1. Cd31MoO16Te16 (C2, monoclinic): r2SCAN meta-GGA unit cell volume (Z = 2) 3045 Å³